First-principles data

According to DFT-r2SCAN, Nb7B2 in Pmma has a unit cell volume of 1087 Å³, a number of atoms in the cell of 72 and a volume per atom of 15.10 Å³.

According to HSEsol, AlPd2 in Pnma, orthorhombic has a unit cell volume of 167.6 Å³ and a number of atoms in the cell of 12.

According to DFT-r2SCAN, Sb2Sc2YZr in I4mm, tetragonal has a unit cell volume of 289.6 Å³, a number of formula units Z of 2 and a volume per atom of 24.13 Å³.

According to DFT-r2SCAN, CaGeO4Zn in Cmcm, orthorhombic has a unit cell volume of 358.1 Å³, a number of formula units Z of 4 and a volume per atom of 12.79 Å³.

According to DFT-r2SCAN, PaO(PO4) in C2/c has a unit cell volume (28 atoms) of 441.8 Å³.

According to DFT-PBEsol, TiAu4 in I4/mmm has a unit cell volume (10 atoms) of 178.9 Å³.

According to DFT-PBEsol, C3OSn4 in R-3m, rhombohedral has a unit cell volume (hexagonal axes) of 333.7 Å³ and a number of formula units Z of 3.

According to DFT-r2SCAN, BaCs2O2 in P-1, triclinic has a unit cell volume of 597.3 Å³ and a number of atoms in the cell of 20.

At the DFT-r2SCAN level, Cu2S2Se2SiZn in C2, monoclinic shows a unit cell volume of 310.8 Å³ and a number of formula units Z of 2.

At the DFT-PBEsol level, CN2Zr3 in P-3m1, trigonal shows a unit cell volume (12 atoms) of 145.6 Å³ and a volume per atom of 12.13 Å³.

According to MS0, B2GaInN4 in R3m, rhombohedral has a unit cell volume (hexagonal axes) of 226.4 Å³, a number of formula units Z of 3 and a volume per atom of 9.435 Å³.

According to PET-OMat-S (machine-learned potential), Ba4Pt in P2/m, monoclinic has a unit cell volume (Z = 1) of 274.7 Å³.